Computed values

crystal, space group, system, method, remark, result
AgBiFe2O8, P1, -, PBEsol+U, signs depend on the cell's orientation, piezoelectric strain coefficient (d21) -4.1 pC/N; piezoelectric strain coefficient (d22) -14.3 pC/N; piezoelectric strain coefficient (d23) 10.2 pC/N; piezoelectric strain coefficient (d24) -39.5 pC/N; piezoelectric strain coefficient (d25) -13.1 pC/N; piezoelectric strain coefficient (d26) 14.7 pC/N
Ga2Ir4MgZn, P4/mmm, "(101) surface plane, terminated by half a layer of MgZn, with 2 Ir beneath", r2SCAN, -, tensile surface stress averaged over directions 2.4 N/m
Ag6Au8Pt, R-3, "neutral antisite Pt on the Au sublattice (next to 5 Ag, 7 Au and 1 Pt), 30-atom cell", r2SCAN, -, mean outward shift of the defect site's first shell of neighbours -0.022 Å; largest shift of a host atom 0.110 Å
AlFeOsTi, F-43m, -, PET-OMat-S (machine-learned potential), without LO-TO splitting, highest zone-center phonon frequency 331 cm⁻¹
InNi6Sn, P-6m2, "substitutional Au impurity at the Ni site (site 2 of 2), 1 in 18", HSE06, -, density of states within about 0.4 eV of the Fermi level 0.441 states/eV per atom
F6MoZn, C2/m, -, r2SCAN+U, -, site moments (Mo) 1.10 μB
AuCaLaNi, Amm2, -, r2SCAN, -, wavelength (dip in reflectance) 460 nm; reflectance (dip in reflectance) 51 %
Ag3BiSb2S6, P-1, -, r2SCAN, -, mean electron effective mass 0.65 electron masses
MoTa2W2, I4mm, -, TM, -, volume 16.5 Å³ per atom
AsCeRh, Pnma, -, MS2, -, elastic constant C33 230 GPa; elastic constant C44 57.7 GPa; elastic constant C66 47.9 GPa
Be2Al2Si2P5N, P1, -, r2SCAN+D3(BJ), doubtful: it includes the strain energy of another functional's geometry, formation energy -0.52 eV per atom
BaBe2Cl8Sr, R-3, -, r2SCAN+rVV10, -, energy above hull 23 meV/atom; cohesive energy 4.20 eV/atom; density 3.01 g/cm³
Nb5VRh2, P-4m2, -, r2SCAN, -, shear modulus 92.6 GPa; Young's modulus 242 GPa; Poisson ratio 0.31; density 9.08 g/cm³; hydrostatic bulk modulus 209 GPa; universal anisotropy index 0.58
double hexagonal close-packed Ce, P63/mmc, -, r2SCAN, -, interband ε2 (3 eV) 22; interband ε2 (5 eV) 4.3
B2O16PdS4, P-1, -, HSE06, -, calculated least direct gap 3.67 eV; calculated band gap with spin-orbit coupling 3.64 eV
Rb3PrAc2Se6, C2/m, -, r2SCAN+rVV10, -, field gradient Vzz (Ac) 10.3 ×10²¹ V/m²; field gradient's asymmetry (Ac) 0.18